Computed values

We ran HSE06 on Ba$_2$HfSnO$_6$ (P4/mmm, No. 123) and found that its conventional cell volume is 142.8 Å³, its number of formula units Z is 1 and its volume per atom is 14.28 Å³. We ran r2SCAN on ordered Hf$_{1.5}$Zr$_{0.5}$C (R$\bar{3}$m, No. 166) and found that its volume of the unit cell (hexagonal axes) is 596.5 Å³ and its number of atoms in the cell is 36. We ran PBEsol on Mg$_3$HgS$_3$Se (Pm, No. 6) and found that its unit cell volume (8 atoms) is 192.4 Å³ and its volume per atom is 24.04 Å³. When BaAgAlH$_6$ (F$\bar{4}$3m, No. 216) is calculated with PET-MAD-S 1.6 (machine-learned potential), the conventional cell volume is 469.5 Å³ and the number of atoms in the cell is 36.